Computed values

According to SevenNet-0 (machine-learned potential), bismuth orthoniobate in Cmmm has a cell volume V of 176.4 Å³, a number of atoms in the cell of 12 and a volume per atom of 14.70 Å³.
According to DFT-r2SCAN, Er2RuIr in Fm-3m has a cell volume V of 301.6 Å³ and a number of formula units Z of 4.
According to DFT-PBEsol, Pd5YMgAs2 in P4/mmm has a cell volume V of 149.3 Å³ and a number of atoms in the cell of 9.
At the DFT-r2SCAN level, CdBaOPo in P6_3mc shows a cell volume V of 237.4 Å³ and a number of formula units Z of 2.
According to DFT-PBEsol, Ti2LaKO6 in Amm2 has a cell volume V of 235.8 Å³ and a number of formula units Z of 2.
According to MACE-MPA-0+D3(BJ) (machine-learned potential), Al2CuAgSe4 in I-4 has a cell volume V (Z = 2) of 365.3 Å³ and a volume per atom of 22.83 Å³.
At the MS-B86bl level, NbZnPt2 in P4/mmm shows a cell volume V of 61.11 Å³ and a number of atoms in the cell of 4.
At the r2SCAN+rVV10 level, SeBrCl3 in Cc shows a cell volume V of 545.8 Å³ and a number of atoms in the cell of 20.
At the PET-OMat-S (machine-learned potential) level, PtAgCu2 in Cmmm shows a cell volume V (Z = 2) of 113.2 Å³ and a volume per atom of 14.15 Å³.
At the DFT-r2SCAN level, Lu4PAsBi2 in P2/m shows a cell volume V of 204.2 Å³, a number of atoms in the cell of 8 and a volume per atom of 25.52 Å³.
According to DFT-PBE, Hg4S2SeTe in P3m1 (remark: doubtful) has a cell volume V of 242.9 Å³ and a number of formula units Z of 1.
According to PBE+D3(BJ), SnSSe in P3m1 has a cell volume V (9 atoms) of 218.2 Å³.
According to DFT-PBEsol, PtCo3Fe in P2_1/m has a cell volume V of 116.3 Å³ and a number of formula units Z of 2.
At the r2SCAN+rVV10 level, CuBa2Si2P in P3m1 shows a cell volume V (Z = 1) of 144.2 Å³.
At the DFT-HSE06 level, NaInZrSe3 in P21/m shows a cell volume V (12 atoms) of 312.1 Å³.
According to DFT-r2SCAN, Pd4CaSi12 in Im-3 has a cell volume V (34 atoms) of 584.5 Å³.
According to SevenNet-0 (machine-learned potential), InPtSr in P-62m has a cell volume V (9 atoms) of 224.3 Å³.
At the DFT-PBEsol level, Cu4Ru in R-3m shows a cell volume V (hexagonal axes, 15 atoms) of 178.2 Å³.
According to DFT-r2SCAN, Th3YC4 in R-3m has a cell volume V (hexagonal axes) of 443.3 Å³ and a number of atoms in the cell of 24.
At the DFT-PBE level, Li3Si in Fm-3m shows a cell volume V of 231.7 Å³ and a number of formula units Z of 4.
According to DFT (LDA), Sn3HfO6 in P4/mmm has a cell volume V (10 atoms) of 133.3 Å³.
At the r2SCAN+D4 level, As3OS5I in P-1 shows a cell volume V of 556.2 Å³ and a number of atoms in the cell of 20.
At the DFT-r2SCAN level, AcLaBa2O4Cl2 in Amm2 shows a cell volume V of 472.3 Å³ and a number of formula units Z of 2.
According to PET-OMat-S (machine-learned potential), cubic MoBaO3 has a cell volume V of 70.76 Å³ and a number of atoms in the cell of 5.
At the DFT (LDA) level, Ga3AlIn3P2As5 in Cm shows a cell volume V (Z = 2) of 663.0 Å³.
At the optB88-vdW level, lithium superoxide in Immm shows a cell volume V (12 atoms) of 111.8 Å³.
At the DFT-r2SCAN level, Zr4Si3Ge in Pm shows a cell volume V of 143.5 Å³ and a number of formula units Z of 1.
According to SevenNet-l3i5 (machine-learned potential), RuSnSr2O6 in C2/m has a cell volume V of 265.3 Å³, a number of atoms in the cell of 20 and a volume per atom of 13.27 Å³.
At the DFT-r2SCAN level, CuLi3Se2 in Ibam shows a cell volume V of 445.4 Å³ and a number of formula units Z of 4.
According to AM05, Os2KCsF12 in R-3m has a cell volume V (hexagonal axes) of 883.8 Å³, a number of atoms in the cell of 48 and a volume per atom of 18.41 Å³.
According to DFT-HSE06, Pd2SeS3 in P2_1 (remark: doubtful: it relaxed to a cell whose proportions differ from the given one's by over 8%) has a cell volume V of 275.4 Å³ and a number of formula units Z of 2.
According to r2SCAN+rVV10, SrBi2Ta2O9 in Cmc21 has a cell volume V (56 atoms) of 914.5 Å³.